First-principles data

Sc₃As [Cmcm]; r2SCAN; field gradient Vzz (As) -5.10 ×10²¹ V/m²; field gradient's asymmetry (As) 0.80; quadrupole coupling size (As) 38.4 MHz; highest NQR line (As) 21.1 MHz
Na₂PSeS₂ [C2/m]; r2SCAN; field gradient Vzz (P) -0.41 ×10²¹ V/m²; field gradient's asymmetry (P) 0.62; field gradient Vzz (Se) 48.7 ×10²¹ V/m²; field gradient's asymmetry (Se) 0.09; field gradient Vzz (S) 19.5 ×10²¹ V/m²; field gradient's asymmetry (S) 0.15
ordered Pd₂Sb₀.₅As₀.₅ [Cmc2₁]; r2SCAN; field gradient Vzz (Sb) -7.64 ×10²¹ V/m²; field gradient's asymmetry (Sb) 0.91; quadrupole coupling size (Sb) 100 MHz; highest NQR line (Sb) 26.9 MHz; field gradient Vzz (As) 7.26 ×10²¹ V/m²; field gradient's asymmetry (As) 0.56
ScPdTeO₆ [P4₂nm]; r2SCAN; field gradient Vzz (Sc) 1.72 ×10²¹ V/m²; field gradient's asymmetry (Sc) 0.50; quadrupole coupling size (Sc) 9.14 MHz; highest NQR line (Sc) 1.91 MHz; field gradient Vzz (Te) -3.56 ×10²¹ V/m²; field gradient's asymmetry (Te) 0.04
Ni₆LaSi₄ [P6̄m2]; r2SCAN; field gradient Vzz (La) -4.24 ×10²¹ V/m²; field gradient's asymmetry (La) 0.00; quadrupole coupling size (La) 21.1 MHz; highest NQR line (La) 4.53 MHz
Hf2Co5ZnB2 [P4/mbm]; r2SCAN; field gradient Vzz (Hf) -12.5 ×10²¹ V/m²; field gradient's asymmetry (Hf) 0.15; quadrupole coupling size (Hf) 1015 MHz; highest NQR line (Hf) 217 MHz; field gradient Vzz (Zn) 1.77 ×10²¹ V/m²; field gradient's asymmetry (Zn) 0.00
Ga₂InAg₂ [C2/m]; r2SCAN; field gradient Vzz (Ag) 5.93 ×10²¹ V/m²; field gradient's asymmetry (Ag) 0.41; field gradient Vzz (In) -16.8 ×10²¹ V/m²; field gradient's asymmetry (In) 0.25; quadrupole coupling size (In) 314 MHz; highest NQR line (In) 52.0 MHz
In₂PdSrGe [I4mm]; r2SCAN; field gradient Vzz (Ge) -3.29 ×10²¹ V/m²; field gradient's asymmetry (Ge) 0.00; quadrupole coupling size (Ge) 15.6 MHz; highest NQR line (Ge) 2.60 MHz
IrCoCuO₆ [P1̄]; r2SCAN+U; field gradient Vzz (Co) 2.08 ×10²¹ V/m²; field gradient's asymmetry (Co) 0.55; quadrupole coupling size (Co) 21.1 MHz; highest NQR line (Co) 4.39 MHz
Al₇Fe₅Zr [Imm2]; r2SCAN; field gradient Vzz (Zr) 2.12 ×10²¹ V/m²; field gradient's asymmetry (Zr) 0.29; quadrupole coupling size (Zr) 9.00 MHz; highest NQR line (Zr) 2.66 MHz
Pt₃MnCa₂Si₄ [P4̄m2]; r2SCAN; field gradient Vzz (Ca) 1.19 ×10²¹ V/m²; field gradient's asymmetry (Ca) 0.21; quadrupole coupling size (Ca) 1.17 MHz; highest NQR line (Ca) 0.250 MHz; field gradient Vzz (Mn) 1.27 ×10²¹ V/m²
Pd₂FrO₃ [R3̄m]; r2SCAN; field gradient Vzz (Fr) -47.8 ×10²¹ V/m²; field gradient's asymmetry (Fr) 0.00; field gradient Vzz (O) -5.11 ×10²¹ V/m²; field gradient's asymmetry (O) 0.89; quadrupole coupling size (O) 3.16 MHz; highest NQR line (O) 0.852 MHz
PtPd₃Ni₃ [R3̄]; r2SCAN; field gradient Vzz (Ni) 1.29 ×10²¹ V/m²; quadrupole coupling size (Ni) 5.05 MHz; highest NQR line (Ni) 2.64 MHz; field gradient Vzz (Pd) 1.06 ×10²¹ V/m²
NbBa₄As₄ [P4₂/nmc]; r2SCAN+rVV10; field gradient Vzz (Ba) 3.22 ×10²¹ V/m²; field gradient's asymmetry (Ba) 0.13; quadrupole coupling size (Ba) 18.4 MHz; highest NQR line (Ba) 9.22 MHz; field gradient Vzz (Nb) 0.88 ×10²¹ V/m²; field gradient's asymmetry (Nb) 0.00
Tl2EuP4O12 [I-4]; r2SCAN; field gradient Vzz (P) -8.11 ×10²¹ V/m²; field gradient's asymmetry (P) 0.59
RhVP [Pnma]; r2SCAN; field gradient Vzz (V) 2.65 ×10²¹ V/m²; field gradient's asymmetry (V) 0.61; quadrupole coupling size (V) 3.34 MHz; highest NQR line (V) 0.687 MHz; field gradient Vzz (Rh) -0.46 ×10²¹ V/m²; field gradient's asymmetry (Rh) 0.57
InZn₂La₈ [C2/m]; r2SCAN; field gradient Vzz (Zn) -2.17 ×10²¹ V/m²; field gradient's asymmetry (Zn) 0.23; quadrupole coupling size (Zn) 6.41 MHz; highest NQR line (Zn) 1.90 MHz; field gradient Vzz (In) -6.07 ×10²¹ V/m²; field gradient's asymmetry (In) 0.14
FeNb₂Ge₂ [C2/m]; r2SCAN; field gradient Vzz (Fe) 3.73 ×10²¹ V/m²; field gradient's asymmetry (Fe) 0.66
LaNiCu [C2/m]; r2SCAN; field gradient Vzz (La) 5.63 ×10²¹ V/m²; field gradient's asymmetry (La) 0.00; quadrupole coupling size (La) 28.0 MHz; highest NQR line (La) 6.01 MHz; field gradient Vzz (Ni) 5.51 ×10²¹ V/m²; field gradient's asymmetry (Ni) 0.47
TlLu2CuS4 [Cmcm]; r2SCAN; field gradient Vzz (Tl) 6.95 ×10²¹ V/m²; field gradient's asymmetry (Tl) 0.37; field gradient Vzz (Lu) 2.42 ×10²¹ V/m²; field gradient's asymmetry (Lu) 0.60; quadrupole coupling size (Lu) 204 MHz; highest NQR line (Lu) 42.1 MHz
PtRhAc₄Br₂ [P2/m]; r2SCAN+rVV10; field gradient Vzz (Rh) -4.26 ×10²¹ V/m²; field gradient's asymmetry (Rh) 0.16
Sn₂InPtBa [Imm2]; r2SCAN; field gradient Vzz (Ba) 3.96 ×10²¹ V/m²; field gradient's asymmetry (Ba) 0.20; quadrupole coupling size (Ba) 22.6 MHz; highest NQR line (Ba) 11.4 MHz; field gradient Vzz (In) 16.0 ×10²¹ V/m²; field gradient's asymmetry (In) 0.26
NbRuRhO₆ [P3̄1c]; r2SCAN; field gradient Vzz (Rh) -2.97 ×10²¹ V/m²; field gradient's asymmetry (Rh) 0.00; field gradient Vzz (Ru) 6.70 ×10²¹ V/m²; field gradient's asymmetry (Ru) 0.00; quadrupole coupling size (Ru) 74.5 MHz; highest NQR line (Ru) 22.4 MHz
AlBiSrS₄ [P2₁/m]; r2SCAN+rVV10; field gradient Vzz (Sr) -3.83 ×10²¹ V/m²; field gradient's asymmetry (Sr) 0.63; quadrupole coupling size (Sr) 28.3 MHz; highest NQR line (Sr) 4.56 MHz; field gradient Vzz (Bi) 29.6 ×10²¹ V/m²; field gradient's asymmetry (Bi) 0.28